DFT results

[r2SCAN meta-GGA] WCoIr2 (Cmcm): net magnetic moment μ = 0.00 Bohr magnetons per atom
[r²SCAN+rVV10] C14H12N4PbS2 (Pc): average electron effective mass = 5.00 mₑ
[r²SCAN+rVV10 with HSE06 band edges] Zn2TeSe (I-42d), Se vacancy (V_Se), in the growth regime where the defect forms most readily (remark: further charges may be stable): formation energy ΔE_f with the Fermi level at the center of the bandgap = 2.17 eV
[r2SCAN meta-GGA] MgNb2Rh3Sb3 (Cc): DOS effective mass m_d* of the conduction band = 0.81 mₑ, conduction band effective density of states N_c at 300 K = 1.8e+19 per cm³, energy separation to the next conduction band = 0.39 eV, effective mass of a hole (m*_h) = 2.4 mₑ, valence band DOS mass = 5.6 mₑ, effective valence band density of states (300 K) = 3.4e+20 per cm³
[r2SCAN meta-GGA] CdAl2O4 (cadmium aluminum oxide) (Imma): ΔE_f = -2.51 eV per atom; vs expt.: CdAl2O4 (phase not stated): formation enthalpy = -1919 kJ/mol (298 K)
[PBEsol+U] Pb2HfTiO6 (P4/mmm): theoretical VBM–CBM gap = 2.00 eV
[r2SCAN meta-GGA] monazite-type anhydrous calcium sulfate (P21/c): occupation n_3p per S atom = 1.2, centroid of the occupied S 3p PDOS (E_VBM = 0) = -6.13 eV, occupation n_2p per O atom = 5.0, centroid of the occupied O 2p PDOS (E_VBM = 0) = -2.82 eV
[DFT-LDA] Rb2ZnH4 (I4/mmm): ΔE_f = -0.24 eV per atom